hexagonal Cu3ScIn2O6 (P63/mcm) by HSE06 → HSE06 maximum zone-center phonon frequency without the non-analytical term correction 732 cm-1, IR intensity of the strongest mode (HSE06) 3822 km/mol per formula unit, volume-normalised total infrared band strength at the HSE06 level 40.34 km/mol per Å³, HSE06 IR intensity ratio I_max/ΣI 59 %, HSE06 frequency of the most intense IR mode 357 cm-1
kesterite Ag2ZnGeS4 (I-4) by HSE06 → HSE06 maximum zone-center phonon frequency without the non-analytical term correction 381 cm-1, absolute Raman efficiency of the dominant line in the 150 to 450 cm⁻¹ window at the HSE06 level 1370.6 10⁻⁹ per cm and steradian, HSE06-calculated total Raman efficiency S_tot in the 150–450 cm⁻¹ window without LO lines 3018.7 10⁻⁹ per cm and steradian, fraction of the full spectrum's integrated Raman intensity due to the strongest line from 150 to 450 cm⁻¹, calculated with HSE06 40 %, HSE06 phonon frequency ω of the strongest Raman-active mode with 150 < ω < 450 cm⁻¹ 367 cm-1